Simulation summary

r²SCAN+rVV10 run on monolayer PbI2 on AuIn2(111) finished: work per unit area to rigidly separate the interface = 0.294 J/m2, monolayer–substrate separation = 2.899 Å, contact work function = 4.230 eV, vacuum level shift on adding the 2D layer = -0.117 eV
r²SCAN run on Ba2RuRhSn2 (P-4m2), on the lattice of Ba2RuRhGe2 (remark: doubtful: it relaxed to a cell whose proportions differ from the given one's by over 8%) finished: electronic DOS in a window of about ±0.2 eV centered on the Fermi energy = 0.930 states/eV per atom
PBEsol+SOC run on ordered Hf0.25Ti0.75N (Cmmm, orthorhombic) finished: a-axis resistivity at 300 K = 18 uOhm cm, 300 K resistivity in the b direction = 17 uOhm cm, ρ (I ∥ c) at 300 K = 18 uOhm cm
r²SCAN+rVV10 run on CuGa3As2Te2 (P-4m2) finished: pressure derivative of the highest mode frequency = 4.3 cm-1/GPa, mode gamma of the highest-energy phonon = 1.07, γ_min for phonon modes with ω ≥ 50 cm-1 = -1.1, bulk modulus (K) = 66 GPa
r²SCAN run on Ni8Ga2Si (C2/m, monoclinic) finished: spectral width of the indefinite-permittivity range = 0.00 eV, average interband dielectric loss factor ε″ over the 800–2500 nm band = 41
r²SCAN+U run on Ag3Cu2PuO6 (C2/m, monoclinic) finished: E_f = -1.21 eV atom⁻¹
MN15 run on MgGeTeO6 (P312, trigonal), at the lattice parameters of CdGeTeO6 finished: calculated energy band gap = 6.32 eV
r²SCAN run on CoIrSb6 (C2/m, monoclinic) finished: mh* (∥ a) = 0.061 mₑ, b-axis hole mass mh,b = 0.081 mₑ, mh* (⊥ ab plane) = 0.11 mₑ
HSE run on ordered K0.75Li0.25Si (P21/c, monoclinic) finished: calculated lowest direct bandgap = 2.00 eV
GGA-PBEsol run on RuFe2AlC (P4/mmm, tetragonal) finished: magnetic moment per atom = 0.56 Bohr magnetons per atom
r²SCAN run on La2HgO4 (Pnma, orthorhombic) finished: magnetic moment per atom = 0.00 Bohr magnetons per atom
r²SCAN run on Ni2PdZn4 (I4/mmm, tetragonal) finished: calculated energy band gap = 0.00 eV